BaAu6Ga2Ge2 (space group P-1) | r²SCAN | distance between the nearest gold and gallium atoms 2.54 angstrom | distance between the nearest gold and germanium atoms 2.59 angstrom | distance between the nearest barium and gold atoms 3.49 angstrom
NbVMo₂B₄ (space group Amm2, orthorhombic) | r²SCAN | computed VBM–CBM gap 0.0 eV
KSr7Ti5V3N16 (space group P4mm), double counting: fixed, bands: r2scan, kelvin: 600 | r2SCAN+DMFT at 600 K with a fixed double counting | DMFT magnetic-ion character of the band-edge states (lesser of the two edge values, 0 if there is no gap or a broad band defines it) 0.00 %
N3Cl (space group Cmc21), at 2 GPa | HSE06+BSE | binding energy of the first direct exciton 3.015 eV | EX (lowest bright state) 2.549 eV
K₂PtS₂ (space group Cmc2₁, orthorhombic) | PET-OMAD-S (machine-learned potential) | formation energy per atom -1.0 eV atom⁻¹
Th₃Ir₂Ge₄ (space group C2/m, monoclinic) | r²SCAN | Fermi-level density of states 0.33 per eV per atom
WSeS (space group P3̄m1, trigonal) | PBEsol, with HSE06's band energies | μ(m*_DOS/m0)^(3/2) for holes 200 cm²/(V s) | hole mobility μh in the ab plane 460 cm²/(V s)
La3P2Se (space group Immm) | r2SCAN+rVV10 | rigidity modulus 46.3 GPa | tensile modulus 116 GPa | Poisson's ratio 0.25 | density 5.56 g/cm³ | modulus of hydrostatic compression 78.3 GPa | universal anisotropy 1.1
HfZrO₄ (space group Pc, monoclinic), H–vacancy complex (Hᵢ–Va_Zr), compositionally ordered alloy | HSE (remark: the host may rearrange around v_Zr–H_i(+2); a lower state of v_Zr–H_i(+2) may be missing; the host may rearrange around v_Zr–H_i(+1)) | (+2/+1) double donor level above the valence band 0.61 eV | (+2/+1) double donor level below the conduction band 4.97 eV
Sr₂CuInO₃S (space group P4/nmm, tetragonal), n-type conduction | r2SCAN+SOC | Seebeck coefficient α for a doping density of 1e+18/cm³ at 900 K -468 μV/K | Seebeck coefficient α for a doping density of 1e+19/cm³ at 900 K -274 μV/K | Seebeck coefficient α for a doping density of 1e+20/cm³ at 900 K -105 μV/K
C₂₄H₂₈EuLiN₈S₄ (space group C2, monoclinic) | r2SCAN+rVV10 | Eu 5d electron count per atom (filled states) 1.3 | centre of gravity of the occupied Eu 5d states with respect to the top of the valence band -2.39 eV | Eu 4f electron count per atom (filled states) 6.4 | centre of gravity of the occupied Eu 4f states with respect to the top of the valence band -0.91 eV | C 2p electron count per atom (filled states) 2.7 | centre of gravity of the occupied C 2p states with respect to the top of the valence band -5.41 eV
CaAlPO (space group Pmc2₁, orthorhombic) | r²SCAN | max. EO coefficient rij 1.29 pm/V | maximum electro-optic figure of merit n³r 13.6 pm/V | maximum n³r/ε with ε along the applied field 1.66 pm/V
Na₄Sc₃VSe₈ (space group R3̄m, rhombohedral) | r²SCAN | me* (∥ ab) 2.5 m_0 | conduction-band effective mass along c 44 m_0
V₈C₃N₂ (space group C2/m, monoclinic) | r²SCAN | C11 452 GPa | C12 114 GPa | C13 150 GPa | C22 442 GPa | C23 157 GPa | C33 417 GPa
NaAuS₂ (space group P2₁/c, monoclinic) | r²SCAN | energy above hull (E_hull) 0.0 meV per atom | atomization energy per atom 3.23 eV atom⁻¹ | density 5.53 g/cm³ | ΔHf (incl. SOC) -0.640 eV atom⁻¹
HoAs(100) on top of cubic CdSe(100) | r2SCAN+rVV10 | shortest interfacial contact distance 2.65 angstrom | interface dipole potential -0.44 eV
Zn2TeSe (space group R3m), at 300 K | r2SCAN+rVV10 | phonon frequency below which 50% of the heat is carried for a grain size of 100 nm 55 cm^-1 | phonon frequency below which 90% of the heat is carried for a grain size of 100 nm 102 cm^-1
C₁₂H₁₃NOS (space group P2₁, monoclinic) | r2SCAN+rVV10 | N 2p electron count per atom (filled states) 3.3 | centre of gravity of the occupied N 2p states with respect to the top of the valence band -6.43 eV | S 3p electron count per atom (filled states) 4.3 | centre of gravity of the occupied S 3p states with respect to the top of the valence band -1.32 eV
Ca3SiSe5 (space group C2) | r²SCAN | total magnetic moment per atom 0.0 μ_B/atom
SrSb2 (space group Pnma) | r2SCAN+rVV10 | solar absorptance of an opaque sample 54 % | daylight transmittance of a 10 nm film 24 % | width of the energy range where the principal components of Re ε differ in sign 0.00 eV | average interband ε₂ between 800 and 2500 nm 11
Ca₂La₃Ni₂ (space group C2/m, monoclinic) | r²SCAN | N_3d(EF) of Ca in states/(eV·Ca atom) 0.32 | N_5d(EF) of La in states/(eV·La atom) 0.69 | N_4f(EF) of La in states/(eV·La atom) 0.064 | N_3d(EF) of Ni in states/(eV·Ni atom) 0.16
amorphous SiNO (atomic ratio Si:N:O = 40:40:20), Si-site Ge (GeSi), mean value for the sites sampled | HSE (remark: this method missed its lab check in oxides; a learned potential made the glass) | vertical level position in the gap measured from EV, charge change -1 to 0 2.02 eV | Ec − E_vert(-1→0) 2.68 eV
PdF₄ (space group Fdd2, orthorhombic), +1.6% (001) biaxial strain | GGA-PBEsol | frequency of the lowest Γ-point optical mode (negative values denote imaginary frequencies) 40.33 cm^-1
Ti₃W₅ (space group Im3̄m, cubic) | r²SCAN | density 13.96 g/cm³ | nearest-neighbor distance averaged over all atoms 2.738 angstrom | lattice constant a 6.323 angstrom | ⟨d⟩ from the Ti site to its 8 NNs 2.738 angstrom
La₃CoSn (space group P1̄, triclinic) | r²SCAN | D(EF) with spin-orbit interaction 0.81 per eV per atom
fluorite-type AuIn₂ | r²SCAN | formation energy per atom -0.3 eV atom⁻¹ [lab value: formation enthalpy = -18 kcal/mol (298.15 K)]
LiH(100) on IrP₃(100) | r2SCAN+rVV10 with HSE06 band edges | VBO (LiH relative to IrP₃) -0.977 eV | CBO (LiH relative to IrP₃) 2.29 eV
Pd3Pt3Zn (space group P63/m) | r²SCAN | Fermi-level density of states 1.28 per eV per atom
HfAs₂O₅ (space group Pbcn, orthorhombic) | r²SCAN | self-trapping energy EST of a hole 0.14 eV | STH level depth 1.01 eV
BaLaAgTeSe₂ (space group Cmcm, orthorhombic) | r2SCAN and r2SCAN+rVV10 | static dielectric constant 15
TaV₂C₂ (space group R3̄m, rhombohedral) | r²SCAN | N_5d(EF) of Ta in states/(eV·Ta atom) 0.25 | N_3d(EF) of V in states/(eV·V atom) 0.95 | N_2p(EF) of C in states/(eV·C atom) 0.10
PtAsS (space group P2₁3, cubic), lattice parameters set to PtSbS values | HSE | computed VBM–CBM gap 0.0 eV